Calculated properties

According to r²SCAN+rVV10, Bi₂TeS₂ [R3m] has a cell volume per atom of 29 Å^3/atom.
According to r²SCAN+D3(BJ), CuPS4 [P-1] has a cell volume per atom of 24 Å^3/atom.
At the r2SCAN level, LaEuGa₃O₇ [Cmm2] shows a total magnetic moment per atom of 0.6 μB/atom.
According to r2SCAN, CaLa₃Co₈P₈ [P4/mmm] has a (ρλ)_max (worst transport axis) of 26.0 ×10⁻¹⁶ Ω m² and a spin polarization of the current of 1 %.
According to r2SCAN, Rh₇As [Fm3̄m] has a total magnetic moment per atom of 0.0 μB/atom.
According to r2SCAN, LiAg₃Pd₃O₈ [C2/m] has a formation energy of -0.6 eV atom⁻¹.
According to r2SCAN, V2Ru3As2 [R3m] has a total magnetic moment per atom of 0.3 μB/atom.
At the r²SCAN+rVV10 level, Fddd Ag2SO4(011) on P-4m2 Ga2AsP(100) [zincblende (110)] shows a work of interfacial separation of 1.39 J/m2, a minimum interfacial distance of 1.98 Å and a dipole potential step across the interface of -0.66 eV.